Formula, Theory, Remark, Result
Ni (100) (Fm-3m)/Nb4N5 (001) (I4/m) interface, r2SCAN+rVV10, -, separation work 2.82 J/m2; minimum interfacial distance 1.93 Å; work function of the film minus that of the substrate 2.03 eV
NbIr3 (100) (Pm-3m)/InN (10-10) (P6_3mc) interface, r2SCAN+rVV10, this method failed a lab check: work of separation, separation work 3.21 J/m2
ZrPtGe (101) (Pnma)/TiAl (110) (P4/mmm) interface, r2SCAN+rVV10, -, separation work 3.46 J/m2; minimum interfacial distance 2.46 Å; work function of the film minus that of the substrate 0.43 eV
GaF3 (10-14) (R-3c)/KZnF3 (110) (Pm-3m) interface, r2SCAN+rVV10, -, separation work 1.29 J/m2; minimum interfacial distance 1.86 Å; dipole potential step across the interface 2.37 eV
Ti8C5 (01-15) (R-3m)/NbAs (101) (I4_1md) interface, r2SCAN+rVV10, -, separation work 2.67 J/m2; minimum interfacial distance 2.17 Å; work function of the film minus that of the substrate -0.65 eV
ZnTe (100) (F-43m)/FeAs2 (101) (Pnnm) interface, r2SCAN+rVV10, -, separation work 1.05 J/m2; minimum interfacial distance 2.36 Å; dipole potential step across the interface -0.545 eV
Cu(001) on Ta2O5(110) (B-type pentoxide structure), r2SCAN+rVV10, this method failed a lab check: a work of adhesion's change between two substrates, ideal work of separation (W_sep) 1.14 J/m2; adhesion work (no more than twice the surface energy of the metal) 1.14 J/m2; angle of contact 116 °
Fm-3m PbS(100) on Fm-3m K2PdCl6(100), r2SCAN+rVV10, -, separation work 0.213 J/m2; minimum interfacial distance 3.29 Å; dipole potential step across the interface -0.0425 eV
CaO2H2 (0001) (P-3m1)/CaCO3 (21-34) (R-3c) interface, r2SCAN+rVV10, -, separation work 0.529 J/m2; minimum interfacial distance 1.81 Å; dipole potential step across the interface -1.46 eV
PdCoO2 (0001) (R-3m)/BaMg2Bi2 (0001) (P-3m1) interface, r2SCAN+rVV10, this method failed a lab check: work of separation, separation work 2.83 J/m2
MoP (10-11) (P-6m2)/Ga2O3 (100) (C2/m) interface, r2SCAN+rVV10, this method failed a lab check: work of separation, separation work 1.14 J/m2
ThP (100) (Fm-3m)/Ag3PO4 (100) (P-43n) interface, r2SCAN+rVV10, this method failed a lab check: work of separation, separation work 2.31 J/m2
I41/amd Sn(100) on P63/mmc AuSn(10-10), r2SCAN+rVV10, -, separation work 1.03 J/m2; minimum interfacial distance 2.91 Å; work function of the film minus that of the substrate -0.208 eV
Pt (100) (Fm-3m)/TaON (111) (P2_1/c) interface, r2SCAN+rVV10, this method failed a lab check: work of separation, separation work 2.09 J/m2
InGaO3 (0001) (P6_3/mmc)/Li2O (111) (Fm-3m) interface, r2SCAN+rVV10, -, separation work 0.57 J/m2; minimum interfacial distance 1.95 Å; dipole potential step across the interface 2.01 eV
PbTe (110) (Fm-3m)/NbFeSb (110) (F-43m) interface, r2SCAN+rVV10, -, separation work 1.61 J/m2; minimum interfacial distance 2.48 Å; dipole potential step across the interface 0.0750 eV
"Al (111) (Fm-3m)/Cs (111) (Im-3m) interface, lattice match 4", r2SCAN+rVV10, -, separation work 0.718 J/m2; minimum interfacial distance 3.37 Å; work function of the film minus that of the substrate 2.17 eV
I41/amd Zr9S2(101) on P42/mnm MgSb2O6(101), r2SCAN+rVV10, this method failed a lab check: work of separation, separation work 5.98 J/m2
Y2SiO5 (10-1) (C2/c)/BaS3 (100) (P-42_1m) interface, r2SCAN+rVV10, -, separation work 0.69 J/m2; minimum interfacial distance 2.59 Å; dipole potential step across the interface -0.23 eV
Fm-3m NdSe(100) on R-3m CuCrO2(1-102), r2SCAN+rVV10, this method failed a lab check: work of separation, separation work 1.40 J/m2
BaCu2S2 (001) (Pnma)/CaMg2Sb2 (0001) (P-3m1) interface, r2SCAN+rVV10, -, separation work 1.32 J/m2; minimum interfacial distance 2.47 Å
Mg-terminated cubic perovskite-type KMgF3 (001)/Sc (0001) interface, r2SCAN+rVV10, this method failed a lab check: a work of adhesion's change between two substrates, ideal work of separation (W_sep) 0.89 J/m2; adhesion work (no more than twice the surface energy of the metal) 0.89 J/m2; angle of contact 114 °
Nb (100) (Im-3m)/Zr3GeO8 (001) (I-42m) interface, r2SCAN+rVV10, this method failed a lab check: work of separation, separation work 3.22 J/m2
P6/mmm YSi2(11-20) on Pbcn MgTe2O5(010), r2SCAN+rVV10, this method failed a lab check: work of separation, separation work 0.73 J/m2
WB (001) (I4_1/amd)/NdSb (100) (Fm-3m) interface, r2SCAN+rVV10, -, separation work 2.09 J/m2; minimum interfacial distance 2.68 Å; work function of the film minus that of the substrate 0.697 eV
YScO3 (110) (Pnma)/Ca3Ti2O7 (110) (Cmc2_1) interface, r2SCAN+rVV10, -, separation work 2.23 J/m2; minimum interfacial distance 1.87 Å; dipole potential step across the interface 1.22 eV
"BeTe (110) (F-43m)/Ca3Ti2O7 (100) (Cmc2_1) interface, lattice match 2", r2SCAN+rVV10, -, separation work 0.952 J/m2; minimum interfacial distance 1.48 Å; dipole potential step across the interface 3.21 eV
ThP (100) (Fm-3m)/NdPt2 (100) (Fd-3m) interface, r2SCAN+rVV10, -, separation work 2.22 J/m2; minimum interfacial distance 2.43 Å; work function of the film minus that of the substrate -1.39 eV
Fm-3m MgSe(100) on C2/m Gd3BiO3(100), r2SCAN+rVV10, -, separation work 0.975 J/m2; minimum interfacial distance 2.01 Å; dipole potential step across the interface 0.0852 eV
YI3 (0001) (R-3)/XeF4 (100) (P2_1/c) interface, r2SCAN+rVV10, -, separation work 0.12 J/m2; minimum interfacial distance 3.05 Å; dipole potential step across the interface -0.15 eV
AlInAs2 (100) (P-4m2) [zincblende (110)]/Bi2OS2 (001) (P4/nmm) interface, r2SCAN+rVV10, -, separation work 0.524 J/m2; minimum interfacial distance 2.43 Å; dipole potential step across the interface 0.482 eV
Ca3BiN (110) (Pm-3m)/CaF2 (110) (Fm-3m) interface, r2SCAN+rVV10, -, separation work 0.878 J/m2; minimum interfacial distance 2.24 Å; dipole potential step across the interface 0.466 eV